With r2SCAN+rVV10, we obtain for MoV₃ (space group Immm) a cell volume V (8 atoms) of 109.7 Å³.
With SevenNet-0 (machine-learned potential), we obtain for VRbCsF₂Br₄ (space group I4̄m2) a unit cell volume (18 atoms) of 590.3 Å³ and a volume per atom of 32.80 Å³.
With r2SCAN+D3(BJ), we obtain for GaIn₃Te₂Se₂ (space group P3m1) a conventional cell volume of 251.3 Å³ and a number of atoms in the cell of 8.
Calculations on Cu₂Pt₂AsPS₄ (space group Cm) with DFT-LDA yield a unit cell volume (Z = 2) of 328.2 Å³.